compound & space group & theory & result \\
\hline
monoclinic Sn$_{5}$C & P2/m & r²SCAN & volume of the unit cell 2310 Å³; number of atoms in the cell 72 \\
tetragonal NaSn$_{5}$ & P$\bar{4}$2$_{1}$m & r²SCAN & unit cell volume 360.5 Å³; number of formula units Z 2; volume per atom 30.04 Å³ \\
tetragonal KBaSF & P4/nmm & r²SCAN & cell volume 204.7 Å³; number of atoms in the cell 8 \\
Al$_3$Pd$_2$U & P6/mmm & r²SCAN & unit-cell volume (6 atoms) 106.0 Å³ \\
Mg2Zn6S5Se3 & P3m1 & PET-OMat-S (machine-learned potential) & unit cell volume 355.2 Å³; number of formula units Z 1 \\
orthorhombic YSi & Cmcm & LDA & unit cell volume (Z = 8) 328.8 Å³; volume per atom 20.55 Å³ \\
tetragonal Rh$_{2}$ZnGe & P4/mmm & SevenNet-l3i5 (machine-learned potential) & volume of the conventional unit cell (4 atoms) 56.16 Å³ \\
cubic SnSrTi$_{2}$O$_{6}$ & Fm$\bar{3}$m & LDA & cell volume V (40 atoms) 462.3 Å³; volume per atom 11.56 Å³ \\
monoclinic Na$_{3}$Li$_{5}$Fe$_{4}$O$_{12}$ & C2 & r2SCAN+U & conventional cell volume 454.6 Å³; number of formula units Z 2; volume per atom 9.470 Å³ \\
Co3PdC & Pm-3m & PBEsol & unit cell volume 52.20 Å³; number of atoms in the cell 5; volume per atom 10.44 Å³ \\
tetragonal IrPd$_{2}$NiGe$_{2}$ & P$\bar{4}$m2 & PBE & unit cell volume (Z = 1) 89.36 Å³ \\
monoclinic GaSbAl$_{4}$N$_{2}$P$_{4}$ & Cm & r²SCAN & unit cell volume (Z = 2) 431.3 Å³ \\
monoclinic SnGeTe$_{2}$ & Cm & PBEsol & volume of the conventional unit cell 226.7 Å³; number of formula units Z 2 \\
tetragonal RbGdTe$_{4}$ & P4/nbm & PBEsol & cell volume V (Z = 2) 415.1 Å³ \\
cubic Laves phase CaPd$_{2}$ & - & PBEsol & unit cell volume (Z = 8) 440.3 Å³ \\
triclinic Lu$_{2}$Hf$_{2}$O$_{7}$ & P1 & HSE06 & unit cell volume (Z = 2) 273.0 Å³ \\